With r²SCAN, we obtain for InLa4Ge2 (space group I-42d) an energy of formation of -0.8 eV per atom.
With r²SCAN, we obtain for Ru5CoHf2B2 (space group P4/mbm) a nearest neighbours (Ru–B) of 2.19 Å, a nearest neighbours (Co–Ru) of 2.58 Å and a nearest neighbours (Hf–B) of 2.61 Å.
With r2SCAN+U, we obtain for GaMnF5 (space group Immm) a field gradient Vzz (Mn) of -6.98 ×10²¹ V/m², a field gradient's asymmetry (Mn) of 0.91, a quadrupole coupling size (Mn) of 55.7 MHz, a highest NQR line (Mn) of 14.9 MHz, a field gradient Vzz (Ga) of -2.21 ×10²¹ V/m² and a field gradient's asymmetry (Ga) of 0.86.
Calculations on Al2SrBa2As4 (space group C2/m) with r2SCAN + SOC (remark: The undoped crystal's own electrons and holes change the coefficient by 10 μV/K or more up to 10¹⁸ per cm³ at 600 K and up to 10¹⁹ at 900 K, and the second set's often at heavier doping and lower temperature too. Those values, of which some even have their sign reversed, hang on the gap, and on giving electrons and holes the same relaxation time. r2SCAN usually makes a gap too narrow. HSE06 gives these bands a gap of 0.76 eV) yield a undoped conductivity over relaxation time (third, 300 K) of 2.8e-05 ×10¹⁸ per Ω m s, a undoped conductivity over relaxation time (third, 600 K) of 0.012 ×10¹⁸ per Ω m s and a undoped conductivity over relaxation time (third, 900 K) of 0.11 ×10¹⁸ per Ω m s.
With r2SCAN and r2SCAN+rVV10, we obtain for ordered ZnTe0.8S0.2 (space group Imm2) a highest polar longitudinal frequency of 313 cm-1.
Calculations on CuAgZnGa (space group P4mm) with r²SCAN yield a field gradient Vzz (Zn) of 0.78 ×10²¹ V/m², a field gradient's asymmetry (Zn) of 0.00, a quadrupole coupling size (Zn) of 2.30 MHz and a highest NQR line (Zn) of 0.691 MHz.
Calculations on Zn2Ag7Ba2 (space group C2/m) with r²SCAN yield an absorption of a small sphere in water (400 to 700 nm) of 38 μm²/μm³ and an absorption of a small sphere in water (700 to 1350 nm) of 4.0 μm²/μm³.
With r²SCAN, we obtain for the (10-10) Ti6N2O surface (space group P-31m) (13.4 Å thin film) a work function of 3.1 eV.
Calculations on NbNa3O4 (space group C2/m) with r²SCAN yield a rms displacement along one axis at 298 K (Na) of 0.116 Å, a rms displacement along one axis at 298 K (Nb) of 0.069 Å and a rms displacement along one axis at 298 K (O) of 0.083 Å.
Calculations on Al2PdCr (space group P4/mmm) with r²SCAN yield a mean Bader basin volume (Cr) of 15.7 Å³, a mean Bader basin volume (Pd) of 22.6 Å³ and a mean Bader basin volume (Al) of 9.7 Å³.
Calculations on a Be-on-B substitution (Be(B)) in BaHfB2O6 (space group R-3c) with HSE yield a transition level above valence band (+2/+1) of 0.29 eV, a transition level below conduction band (+2/+1) of 6.30 eV, a transition level above valence band (+1/-1) of 0.95 eV and a transition level below conduction band (+1/-1) of 5.65 eV.
With r2SCAN+rVV10 and r2SCAN, we obtain for Tl3AsSe3 (space group R3m) a strongest infrared line of 235 cm-1, a strongest infrared line's intensity of 418 km/mol, a total infrared intensity of 1158 km/mol and a highest polar longitudinal frequency of 246 cm-1.
Calculations on a neutral O vacancy (2-fold site) in Li2SO4 (space group Cmcm) (42-atom cell) with r2SCAN-L yield a theoretical widest gap near the Fermi level of 6.061 eV and a theoretical gap between filled and empty levels of 6.061 eV.
With PET-MAD-S 1.6 (machine-learned potential), we obtain for SnRaLiNaTe4 (space group I-4) an energy of formation of -1.0 eV per atom.
Calculations on amorphous Zr0.8Ga0.2O1.63N0.18 on 4H-SiC with r²SCAN (remark: a learned potential made the glass) yield an insulator density of 5.24 g/cm³ and an insulator's optical permittivity of 4.67.
With r2SCAN+U, we obtain for tenorite (CuO) a largest atomic moment of 0.64 μB and a magnetisation of 0.00 T. As measured, it has an ordered moment of 0.6 μB (for Cu, approximate).
Calculations on ReAlCl8 (space group Cmcm) with r2SCAN+rVV10 yield an energy above hull of 29 meV/atom, a cohesive energy of 3.45 eV/atom, a density of 3.20 g/cm³ and a formation energy with spin-orbit coupling of -1.225 eV/atom.
With r2SCAN+U, we obtain for 21R hexagonal perovskite Mn5Ca2Ba7O20 an energy above hull of 0.0 meV/atom and a density of 5.40 g/cm³.
Calculations on ZnIrMg (space group Imma) with r²SCAN yield a states at the Fermi level per eV per atom of its element (Ir 5d) of 0.81 and a states at the Fermi level per eV per atom of its element (Zn 3d) of 0.018.
With r²SCAN, we obtain for Zn3AsP (space group P21/m) a field gradient Vzz (As) of -6.04 ×10²¹ V/m², a field gradient's asymmetry (As) of 0.42, a quadrupole coupling size (As) of 45.4 MHz, a highest NQR line (As) of 23.4 MHz, a field gradient Vzz (P) of -2.06 ×10²¹ V/m² and a field gradient's asymmetry (P) of 0.76.
Calculations on Ca3Hf2ZrBi6 (space group C2/m) with LDA (remark: doubtful: it includes the strain energy of another functional's geometry) yield an energy of mixing from CaZrBi2 and CaHfBi2 in the R-3m structure of -0.115 meV/atom.
Calculations on Ga5Rh2Sr (space group Immm) with r²SCAN yield a shear modulus of 31.9 GPa, a Young's modulus of 84.0 GPa, a Poisson ratio of 0.32, a density of 7.21 g/cm³, a hydrostatic bulk modulus of 75.8 GPa and a universal anisotropy index of 0.26.
With HSE, we obtain for C14H14B2N2O12Pt (space group P-1) a theoretical least direct gap of 3.08 eV, a theoretical band gap with spin-orbit coupling of 2.82 eV and a theoretical least direct gap with spin-orbit coupling of 2.82 eV.
Calculations on Al6Ga3Ba2 (space group P-62m) with r²SCAN yield an absorption of a small sphere in water (400 to 700 nm) of 9.5 μm²/μm³ and an absorption of a small sphere in water (700 to 1350 nm) of 4.0 μm²/μm³.
With HSE, we obtain for a neutral Co vacancy (next to 6 Ga and 3 Hf) in Hf3Co2Ga4 (space group P3) (27-atom cell, from the pure elements) (remark: doubtful: it includes the strain energy of another functional's geometry) a defect formation energy of 1.1 eV.
With r2SCAN+rVV10, we obtain for ordered In0.5Al0.5As (space group R3m) (300 K) a median free path (heat carriers) of 160 nm, a median speed (heat carriers) of 2.3 km/s and a median lifetime (heat carriers) of 71 ps.
Calculations on GaCo2Ge2 (space group C2/c) with r²SCAN yield a nearest neighbours (Co–Ge) of 2.31 Å and a nearest neighbours (Co–Ga) of 2.40 Å.
Calculations on the trigonal barium zincate (10-12)/orthorhombic palladium diselenide (001) interface, fit 2 with r2SCAN+rVV10 yield a work of separation of 0.621 J/m², a shortest distance across of 1.90 Å and an interface dipole of -2.18 eV.
With r2SCAN + SOC, we obtain for positive charge carriers (holes) in SiTe2 (space group P21/c) (remark: The undoped crystal's own electrons and holes change the coefficient by 10 μV/K or more up to 10¹⁸ per cm³ at 900 K, and the second set's often at heavier doping and lower temperature too. Those values hang on the gap, and on giving electrons and holes the same relaxation time. r2SCAN usually makes a gap too narrow. HSE06 gives these bands a gap of 1.17 eV) a highest power factor over relaxation time (600 K) of 21 ×10¹⁰ W/(m K² s) and a highest power factor over relaxation time (900 K) of 29 ×10¹⁰ W/(m K² s).
With r2SCAN+rVV10 with HSE06 band edges, we obtain for a Cl-on-O substitution (Cl(O)) in C19H20O (space group Cmc21) a unpaired electrons (charge +1) of 0.00, a unpaired electrons (charge 0) of 1 and a unpaired electrons (charge -1) of 0.00.
Calculations on LiScCaS3 (space group C2/m) with HSE yield a theoretical band gap of 2.2 eV.
Calculations on FeCoSi (space group P-62m) with r²SCAN yield a bulk modulus of 204 GPa.